Simulation summary

When FeNa4O2F3 [R-3m, rhombohedral] is calculated with r2SCAN+U, the unit cell volume (hexagonal axes) is 340.2 Å³ and the number of formula units Z is 3. When AlIrY4 [F-43m, cubic] is calculated with r2SCAN meta-GGA, the unit cell volume (Z = 16) is 2480 Å³. We ran r2SCAN meta-GGA on CuCsTe [Cmcm, orthorhombic] and found that its unit cell volume is 492.7 Å³ and its number of atoms in the cell is 12. We ran r2SCAN meta-GGA on strontium hexafluorotitanate [Fm-3m, cubic] and found that its unit cell volume is 630.4 Å³, its number of formula units Z is 4 and its volume per atom is 19.70 Å³. When AgSe3 [Im-3m, cubic] is calculated with revPBE+D3(BJ), the unit cell volume (Z = 2) is 162.4 Å³ and the volume per atom is 20.30 Å³. When LaKSe4 [P4/nbm, tetragonal] is calculated with r2SCAN meta-GGA, the unit cell volume is 349.4 Å³ and the number of formula units Z is 2. When InB3Al2N6 [Cm] is calculated with DFT (PBEsol), the unit cell volume is 215.7 Å³, the number of atoms in the cell is 24 and the volume per atom is 8.989 Å³. We ran HSE06 hybrid DFT on Sn6Si3Ge [R3m, rhombohedral] and found that its unit cell volume (hexagonal axes) is 867.3 Å³ and its number of formula units Z is 3. We ran SevenNet-l3i5 (machine-learned potential) on W2Ta2HfC5 [Imm2, orthorhombic] and found that its unit cell volume (20 atoms) is 223.8 Å³ and its volume per atom is 11.19 Å³. We ran DFT (PBEsol) on HMnO2 [I4/m, tetragonal] and found that its unit cell volume (Z = 8) is 340.3 Å³. We ran DFT (PBEsol) on Hg2RbAsSe [I-4m2, tetragonal] and found that its unit cell volume is 323.7 Å³ and its number of formula units Z is 2. We ran MACE-MPA-0 (machine-learned potential) on Al4RhCoIr [Amm2, orthorhombic] and found that its unit cell volume (Z = 2) is 202.1 Å³ and its volume per atom is 14.43 Å³. When La6SbAs2Te3 [C2/m] is calculated with HSE06 hybrid DFT, the unit cell volume is 777.0 Å³ and the number of formula units Z is 2. When marrite (PbAgAsS3) is calculated with r2SCAN meta-GGA, the unit cell volume (Z = 4) is 566.7 Å³. We ran DFT (PBEsol) on SrCu2O3 [Pmmn] and found that its unit cell volume (12 atoms) is 156.9 Å³. We ran r2SCAN+rVV10 on Ga2Se5 [C2/m] and found that its unit cell volume (Z = 2) is 348.2 Å³. When NbAs [Fm-3m] is calculated with DFT-LDA, the unit cell volume (Z = 4) is 139.6 Å³ and the volume per atom is 17.45 Å³. When Mn4SrBaAs4 [P4/mmm, tetragonal] is calculated with r2SCAN meta-GGA, the unit cell volume is 226.0 Å³ and the number of atoms in the cell is 10. When Cd3Tl4F10 [I4/mmm, tetragonal] is calculated with r2SCAN meta-GGA, the unit cell volume is 606.6 Å³, the number of formula units Z is 2 and the volume per atom is 17.84 Å³. When Cs2AgInBrCl5 [I4mm] is calculated with MACE-MPA-0 (machine-learned potential), the unit cell volume (Z = 2) is 630.0 Å³. When BiNaF2Br2 [P4mm, tetragonal] is calculated with PBE+D3, the unit cell volume (Z = 1) is 118.9 Å³. We ran DFT (PBEsol) on Cr2VNb5 [C2, monoclinic] and found that its unit cell volume (Z = 2) is 246.7 Å³ and its volume per atom is 15.42 Å³. We ran HSE06 hybrid DFT on IrZr [Cmcm, orthorhombic] and found that its unit cell volume is 280.0 Å³, its number of formula units Z is 8 and its volume per atom is 17.50 Å³. When vacancy-ordered double perovskite cesium tellurium iodide is calculated with PET-MAD-S 1.6 (machine-learned potential), the unit cell volume is 1663 Å³, the number of atoms in the cell is 36 and the volume per atom is 46.20 Å³.